Calculated properties

With r²SCAN, we obtain for CsCl-type ScRh a density of 7.42 g/cm³, an energy above competing phases of -132 meV/atom, a cohesive energy of 5.80 eV/atom and a states at Fermi level of 0.27 per eV per atom.
With r²SCAN, we obtain for Rh<sub>4</sub>O<sub>3</sub> (I4<sub>1</sub>/amd) a density of 8.74 g/cm³, an energy above competing phases of 253 meV/atom, a cohesive energy of 4.71 eV/atom and a states at Fermi level of 0.96 per eV per atom.
With r²SCAN, we obtain for NbFe<sub>4</sub>B<sub>2</sub> (Cmmm) a density of 7.59 g/cm³.
With r²SCAN, we obtain for Co<sub>4</sub>ZnAl<sub>3</sub> (Im-3m) a density of 7.03 g/cm³, an energy above competing phases of 50 meV/atom, a cohesive energy of 4.26 eV/atom and a states at Fermi level of 0.25 per eV per atom.
With r²SCAN, we obtain for Ba24Ge7TaO40 (I-4m2) a density of 6.11 g/cm³, an energy above competing phases of 37 meV/atom, a cohesive energy of 5.49 eV/atom and a states at Fermi level of 0.04 per eV per atom.
Calculations on Sr<sub>2</sub>Mg<sub>12</sub>In<sub>7</sub> (P-3) with r²SCAN (remark: elastically unstable) yield a density of 3.88 g/cm³.
With r²SCAN, we obtain for Sr<sub>2</sub>GaPaO<sub>6</sub> (P2<sub>1</sub>/c) (spin-restricted) a density of 6.89 g/cm³ and a cohesive energy of 6.14 eV/atom.
With r2SCAN+rVV10, we obtain for RuTeS (Pmn2<sub>1</sub>) a density of 7.58 g/cm³, an energy above competing phases of 103 meV/atom and a cohesive energy of 4.56 eV/atom.
With r²SCAN, we obtain for ZrTi<sub>2</sub>NbVN<sub>5</sub> (R3m) (spin-restricted) a density of 6.62 g/cm³, a cohesive energy of 6.59 eV/atom and a states at Fermi level of 0.537 per eV per atom.
Calculations on Sr<sub>3</sub>Cu<sub>2</sub>O<sub>5</sub> (Immm) with r²SCAN yield a density of 5.59 g/cm³, an energy above competing phases of 3 meV/atom and a cohesive energy of 4.90 eV/atom.
Calculations on Lu<sub>3</sub>Au<sub>3</sub>Bi<sub>4</sub> (I-43d) with r2SCAN+rVV10 yield a density of 13.15 g/cm³, an energy above competing phases of 78 meV/atom and a cohesive energy of 4.15 eV/atom.
Calculations on Y<sub>3</sub>B<sub>2</sub> (Pmma) with r²SCAN yield a density of 4.53 g/cm³, an energy above competing phases of 62 meV/atom, a cohesive energy of 5.26 eV/atom and a states at Fermi level of 0.56 per eV per atom.